DFT results

crystal	symmetry	functional	result
C₁₆H₁₅Cl₂NO₂S	P1̄, No. 2	r²SCAN+rVV10	effective mass of holes in a direction inclined at 24° to [111] 39 m_e
Zr₂Pt₂GaSb	I4̄2d, No. 122	r2SCAN meta-GGA	effective hole mass parallel to the ab plane 1.1 m_e; hole effective mass along [001] 1.4 m_e
BiZn2SbO6	R3	r2SCAN meta-GGA	effective hole mass parallel to the ab plane 1.8 m_e; hole effective mass along [001] 1.3 m_e
RbAgBrCl	Cmcm	r²SCAN+rVV10	hole effective mass along [001] 0.47 m_e; m_h* (∥ a) 5.5 m_e; effective hole mass parallel to b 8.9 m_e
C₂₄H₂₄N₂O₁₂	P1̄, No. 2	r²SCAN+rVV10	effective mass of holes in a direction inclined at 21° to [11̄1̄] 7.8 m_e; effective mass of holes in a direction inclined at 5° to [101] 10 m_e; effective mass of holes in a direction inclined at 11° to [111̄] 30 m_e
KHgSbBr6	P312	r²SCAN+rVV10	effective hole mass parallel to the ab plane 5.7 m_e; hole effective mass along [001] 1.8 m_e
Tl3ScNp2Te6	C2/m	r²SCAN+rVV10	effective mass of holes in a direction inclined at 8° to [101̄] 0.22 m_e; effective mass of holes in a direction inclined at 13° to [101] 0.40 m_e; effective hole mass parallel to b 0.64 m_e
WOTe₇Cl₅	Pcca, No. 54	r²SCAN+rVV10	effective hole mass parallel to b 5.3 m_e; hole effective mass along [001] 21 m_e; m_h* (∥ a) 46 m_e